| crystal | space group | case | theory | result |
|---|---|---|---|---|
| Al<sub>45</sub>V<sub>7</sub>(20-1) | C2/m, #12 | Al termination above Al and Al and, on the other side, 4 Al termination above V | DFT (r2SCAN) | mean surface energy 1.40 J/m²; mean tensile surface stress averaged over directions 2.1 N/m |
| EuAuIn2 | Cmcm | (001) surface, ending in half a plane of In over In and, on the other side, ending in half a plane of In over EuAu | DFT (r2SCAN) | mean surface energy 0.91 J/m²; mean tensile surface stress averaged over directions 1.1 N/m |
| Mn2Co21B6 | Fm-3m | (100) surface, ending in 2 Mn over B and, on the other side, ending in B over 4 Co | DFT (r2SCAN) | mean surface energy 2.58 J/m²; mean tensile surface stress averaged over directions 1.1 N/m |
| ordered CdSnSb<sub>0.5</sub>As<sub>1.5</sub>(001) | C2, #5 | Sb termination above Cd and, on the other side, Cd termination above As | r²SCAN+rVV10 | mean surface energy 0.70 J/m²; mean tensile surface stress averaged over directions 1.3 N/m |
| Pd2P2O7 | C2/c | (20-1) surface, ending in O over O, half a plane of Pd, P and O | DFT (r2SCAN) | mean surface energy 0.80 J/m²; empty surface states below conduction bottom 0.66 eV; mean tensile surface stress averaged over directions 0.7 N/m |
| Rh<sub>3</sub>LaB<sub>2</sub>(10-11) | P6/mmm, #191 | Rh termination above B and, on the other side, B termination above LaRh<sub>2</sub> | DFT (r2SCAN) | mean surface energy 1.47 J/m²; mean tensile surface stress averaged over directions 0.0 N/m |
| ScHf3N4 | Pm-3m | (210) surface, ending in half a plane of Hf2N2 over ScHfN2 | DFT (r2SCAN) | mean surface energy 2.46 J/m²; mean tensile surface stress averaged over directions 2.1 N/m |
| MgCu<sub>2</sub>SiSe<sub>2</sub>S<sub>2</sub>(112) | Fmm2, #42 | MgSiSeS termination above Cu<sub>2</sub>SeS and, on the other side, Cu<sub>2</sub>SeS termination above MgSiSeS | DFT (r2SCAN) | mean surface energy 0.55 J/m²; filled surface states above valence top 0.24 eV; empty surface states below conduction bottom 0.77 eV; mean tensile surface stress averaged over directions 0.5 N/m |
| Heusler GaTiCo<sub>2</sub>(111) | - | half a layer of Co termination above Ga and, on the other side, half a layer of Co termination above Ti | DFT (r2SCAN) | mean surface energy 2.70 J/m²; mean tensile surface stress averaged over directions 2.1 N/m |
| La<sub>5</sub>Sb<sub>3</sub>(10-10) | P6<sub>3</sub>/mcm, #193 | LaSb termination above La and, on the other side, La termination above La and Sb | r²SCAN+rVV10 | mean surface energy 0.98 J/m²; mean tensile surface stress averaged over directions 0.5 N/m |
| Ir<sub>4</sub>Si<sub>5</sub>(001) | P2<sub>1</sub>/m, #11 | half a layer of Si termination above Si and 2 Ir and, on the other side, half a layer of Si termination above Si and Ir | DFT (r2SCAN) | mean surface energy 2.08 J/m²; mean tensile surface stress averaged over directions 1.1 N/m |
| Hg3Se2S | Cc | (110) surface, ending in Se over Hg and Se and, on the other side, ending in Hg over Se, Hg and Se | r²SCAN+rVV10 | mean surface energy 0.40 J/m²; mean tensile surface stress averaged over directions 0.2 N/m |